Calculated properties

compound & theory & remark & log₁₀(doping limit/cm⁻³) \\
\hline
Ge, doped with 10^20.12 cm⁻³ B, grown at 600 °C & our DFT code (r²SCAN) & in holes, at the solubility limit & 18.20 \\
solid solution of 10 mol% WS$_{2}$ in MoS$_{2}$, Ta-doped at a level of 10^20.6 cm⁻³, grown under hydrogen (10^−2 bar, 800 °C, anion share 1) and thermally annealed at 500 °C & VASP (PBEsol with hybrid band edges) & hydrogen from H2 or its compound with the anion, whichever gives it the lower chemical potential; in holes, at the solubility limit & 19.13 \\
GaAs–GaP alloy (10% GaP) doped with Mg to 10^16.2 cm⁻³ and grown at 800 °C at anion share 0.5 & VASP (PBEsol with hybrid band edges) & in holes, at the solubility limit & 18.47 \\
beryllium-doped CuGaSe$_{2}$ with a dopant concentration of 10^16 cm⁻³, grown at 880 °C with anion and copper shares of 0.62 and 1 respectively & our DFT code (r²SCAN) & in holes, at the solubility limit & 21.01 \\
niobium-doped WS$_{2}$ with a dopant concentration of 10^19.5 cm⁻³, annealed at 425 °C after growth at 1000 °C, an anion share of 0.3 and a hydrogen partial pressure of 10^−3.5 bar & VASP (PBEsol) & hydrogen from H2 or its compound with the anion, whichever gives it the lower chemical potential; in holes, at the solubility limit & 20.57 \\
SnS containing 10^19.5 Na atoms/cm³, grown at 650 °C and anion richness 1 (0 = anion-poor, 1 = anion-rich) & VASP (PBEsol with hybrid band edges) & in holes, at the solubility limit & 20.48 \\
4H-SiC crystal grown in hydrogen (10^−1 bar, 1650 °C, anion share 1) with Al incorporated at 10^18.4 cm⁻³ & our DFT code (r²SCAN) & hydrogen from H2 or its compound with the anion, whichever gives it the lower chemical potential; in holes, at the solubility limit & 19.62 \\
germanium containing 10^20.12 gallium atoms per cm³ and grown at 825 °C & VASP (PBEsol with hybrid band edges) & in holes, at the solubility limit & 20.61 \\
SnS containing 10^19.55 Tl atoms/cm³, grown at 550 °C and anion richness 1 (0 = anion-poor, 1 = anion-rich) & VASP (PBEsol) & in holes, at the solubility limit & 20.68 \\
GaP containing 10^18.95 Be atoms/cm³, grown at 1000 °C and anion richness 0.45 (0 = anion-poor, 1 = anion-rich) & our DFT code (r²SCAN) & in holes, at the solubility limit & 20.29 \\
WSe$_{2}$ containing 10^20.6 Nb atoms/cm³, grown at 1100 °C and anion richness 0.66 (0 = anion-poor, 1 = anion-rich) & VASP (PBEsol with hybrid band edges) & in holes, at the solubility limit & 20.86 \\
CdTe, doped with 10^17.4 cm⁻³ Ag, grown at 300 °C with anion share 0.8 & HSE (33% exact exchange) defect energies in mass action & in holes, at the solubility limit & 16.43 \\
GaAs containing 10^17 Be atoms/cm³, grown at 1000 °C and anion richness 0.3 (0 = anion-poor, 1 = anion-rich) & VASP (PBEsol with hybrid band edges) & in holes, at the solubility limit & 20.03 \\
Ge with 10% Si, doped with 10^20.1 cm⁻³ Ga, grown at 650 °C & VASP (PBEsol) & in holes, at the solubility limit & 20.77 \\
GaSe containing 10^17.55 Cu atoms/cm³, grown at 800 °C and anion richness 1 (0 = anion-poor, 1 = anion-rich) & VASP (PBEsol) & in holes, at the solubility limit & 14.53 \\
SnS–SnSe alloy (50% SnSe) doped with K to 10^19.6 cm⁻³ and grown at 650 °C at anion share 1 & our DFT code (r²SCAN) & in holes, at the solubility limit & 20.33 \\
SnSe containing 10^19.45 Na atoms/cm³, grown at 475 °C and anion richness 1 (0 = anion-poor, 1 = anion-rich) & HSE (33% exact exchange) defect energies in mass action & in holes, at the solubility limit & 19.54 \\
ZnTe–CdTe alloy (45% CdTe) doped with As to 10^17 cm⁻³ and grown at 900 °C at anion share 0 & our DFT code (r²SCAN) & in holes, at the solubility limit & 20.05 \\
silicon containing 10^20.4 boron atoms per cm³ and grown at 1200 °C & VASP (PBEsol with hybrid band edges) & in holes, at the solubility limit & 19.95 \\
4H-SiC sample with 10^20.15 gallium impurity atoms per cubic centimeter, grown at an anion share of 1 and a temperature of 2200 °C & VASP (PBEsol with hybrid band edges) & in holes, at the solubility limit & 15.88 \\
BP containing 10^19.2 Be atoms/cm³, grown at 1100 °C and anion richness 0.5 (0 = anion-poor, 1 = anion-rich) & VASP (PBEsol with hybrid band edges) & in holes, at the solubility limit & 18.64 \\
c-BN:Be ([Be] = 10^19.65 cm⁻³, growth temperature 1700 °C, anion share 1) & our DFT code (r²SCAN) & in holes, at the solubility limit & 19.56 \\
GaSb containing 10^18.92 Cd atoms/cm³, grown at 400 °C and anion richness 0.7 (0 = anion-poor, 1 = anion-rich) & HSE (33% exact exchange) defect energies in mass action & in holes, at the solubility limit & 19.53 \\
InSe containing 10^17.45 Cd atoms/cm³, grown at 650 °C and anion richness 1 (0 = anion-poor, 1 = anion-rich) & our DFT code (r²SCAN) & in holes, at the solubility limit & 17.44 \\
BAs containing 10^18.45 Be atoms/cm³, grown at 900 °C and anion richness 1 (0 = anion-poor, 1 = anion-rich) & VASP (PBEsol with hybrid band edges) & in holes, at the solubility limit & 19.22 \\
ZnTe containing 10^16.65 P atoms/cm³, grown at 800 °C and anion richness 0.2 (0 = anion-poor, 1 = anion-rich) & our DFT code (r²SCAN) & in holes, at the solubility limit & 20.24 \\
AlAs containing 10^19 Cd atoms/cm³, grown at 900 °C and anion richness 0.85 (0 = anion-poor, 1 = anion-rich) & our DFT code (r²SCAN) & in holes, at the solubility limit & 19.05 \\
GaAs, doped with 10^18.8 cm⁻³ Zn, grown at 600 °C with anion share 0.33 and 10^−1 bar of hydrogen, annealed at 475 °C & HSE (33% exact exchange) defect energies in mass action & in holes, at the solubility limit & 19.33 \\
sample of GaAs with 10^19.85 Mg and 10^18.8 Te dopant atoms per cubic centimeter that was grown at 1000 °C (anion share 0.65, hydrogen pressure 10^−1 bar) before annealing at 475 °C & VASP (PBEsol) & in holes, at the solubility limit & 20.00 \\
silicon containing 10^17.25 indium atoms per cm³ and grown at 1200 °C & VASP (PBEsol with hybrid band edges) & in holes, at the solubility limit & 17.37 \\
SnO, doped with 10^17.5 cm⁻³ Li, grown at 400 °C with anion share 1 & VASP (PBEsol with hybrid band edges) & in holes, at the solubility limit & 18.41 \\
solid solution of 25 mol% WS$_{2}$ in MoS$_{2}$, Ta-doped at a level of 10^18.5 cm⁻³, grown under hydrogen (10^−4 bar, 800 °C, anion share 0.6) and thermally annealed at 675 °C & our DFT code (r²SCAN) & hydrogen from H2 or its compound with the anion, whichever gives it the lower chemical potential; in holes, at the solubility limit & 20.66 \\